DFT results

1. Fe2As in P4/nmm: DFT (r2SCAN) magnetization M 0.00 μB per atom
2. SrIn2As2 in P63/mmc: HSE06 with spin-orbit coupling where it matters, over all directions average electron effective mass 0.04 m₀
3. ZrSeS2 in P21/m: hybrid DFT (HSE06) theoretical minimum vertical gap between the valence and conduction bands 1.35 eV, theoretical band-gap energy (incl. SOC) 1.24 eV
4. LaCu7O12 in Im-3: DFT (r2SCAN) minimum copper–oxygen bond distance d_min 1.85 Å, minimum lanthanum–oxygen bond distance d_min 2.61 Å
5. MgGa2Te4 in I422: DFT (r2SCAN) threshold energy for strong absorption (10 per micrometer) 1.750 eV, reflectivity at 589 nm 39.97 %, refractive index at 589 nm 4.142, absorption index k at 589 nm 1.077, refractive index at 193 nm 1.369, absorption index k at 193 nm 2.317
6. Tb2S3 in Pnma: DFT (r2SCAN) G 41.6 GPa, Young's modulus 108 GPa, ν 0.29, ρ_calc 6.32 g/cm3, inverse volume compressibility 86.0 GPa, Ranganathan–Ostoja-Starzewski anisotropy index 0.29 [observed: density = 6.35 g/cm³ (orthorhombic)]
7. CaCuZnGe2 in I-4m2: DFT (r2SCAN) zz component of the Ge electric-field-gradient tensor in its principal axis system 5.06 ×10²¹ V/m², electric field gradient asymmetry η at the germanium nucleus 0.24, absolute value of the nuclear quadrupole coupling constant of germanium 24.0 MHz, frequency of the uppermost Ge NQR line 3.98 MHz
8. UO2(IO3)2 in P21/c: DFT (r2SCAN) E above hull 0.0 meV per atom, atomisation energy per atom 4.16 eV per atom, ρ_calc 5.75 g/cm3, formation energy per atom including spin-orbit coupling -1.371 eV per atom [observed: UO2(IO3)2 (orthorhombic): density = 5.2 g/cm³; UO2(IO3)2 (phase not stated): formation enthalpy = -1461.3 kJ/mol, or -1.3768 eV/atom (298.15 K)]
9. ScCo6Ge4 in P-6m2, (0001) surface, ending in ScCo3Ge over Co3Ge3: DFT (r2SCAN) electron work function 4.11 eV
10. CsFeAlF6 in Pnma: r2SCAN+U average partial charge on cesium by Bader partitioning 0.94 e, average partial charge on iron by Bader partitioning 1.61 e, average partial charge on aluminum by Bader partitioning 2.64 e, average partial charge on fluorine by Bader partitioning -0.87 e
11. K3SnCl6 in R-3: r2SCAN+rVV10 theoretical minimum vertical gap between the valence and conduction bands 1.46 eV, theoretical band-gap energy (incl. SOC) 1.27 eV
12. CaCr2Se4 in P2/m: DFT (r2SCAN) per-axis rms displacement of Ca atoms from equilibrium at 0 K 0.054 Å, per-axis rms displacement of Cr atoms from equilibrium at 0 K 0.042 Å, per-axis rms displacement of Se atoms from equilibrium at 0 K 0.041 Å